First-principles data

r2SCAN+rVV10 run on melt-quenched amorphous SiO2-K2O-ZnO (23.5 mol% ZnO and 17.6 mol% K2O, balance SiO2) (remark: a learned potential made the glass; the cells have voids; this method failed its lab check; its conductivities tend to be low) finished: thermal diffusivity κ/(ρc) at 300 K = 0.295 mm²/s